r2SCAN meta-GGA gives B5Os3Sr2 (C2) a net magnetization of 0.0 μ_B/atom. r2SCAN meta-GGA predicts that Na2PbSnO3 (R3) has a net magnetization of 0.0 μ_B/atom. r2SCAN meta-GGA gives Ra2Pb(BO3)2 (C2/m) a net magnetization of 0.0 μ_B/atom. DFT (PBE) gives potassium chromium trifluoride (P3_121) a net magnetization of 0.8 μ_B/atom. r²SCAN+rVV10 gives AuCdCsO2 (Cmme) a net magnetization of 0.0 μ_B/atom. r2SCAN meta-GGA predicts that Lu2Pt5Sc2U (Cmcm) has a net magnetization of 0.0 μ_B/atom. r²SCAN+U gives Fe2Ni3O6 (C2/m) a net magnetization of 0.7 μ_B/atom. r²SCAN0 gives Cl6CsLuRb2 (Fm-3m) a net magnetization of 0.0 μ_B/atom. r2SCAN meta-GGA gives NiSiV (Pnma) a net magnetization of 0.0 μ_B/atom. r2SCAN meta-GGA predicts that B5Ge2Li5O20Ti3 (C2) has a net magnetization of 0.0 μ_B/atom. DFT-LDA predicts that FeMnNi4Pt2 (Pmmm) has a net magnetization of 1.1 μ_B/atom. r2SCAN meta-GGA predicts that YMgNi2Ga2 (P6/mmm) has a net magnetization of 0.0 μ_B/atom. r2SCAN meta-GGA gives Ba12Ni2Sn5 (P-6) a net magnetization of 0.0 μ_B/atom. r²SCAN+D4 predicts that IScTe (P2_1/m) has a net magnetization of 0.0 μ_B/atom. r2SCAN meta-GGA gives BCuS3Zn (C222) a net magnetization of 0.0 μ_B/atom. r²SCAN+D4 gives As3PS3Te2 (P2_1/m) a net magnetization of 0.0 μ_B/atom.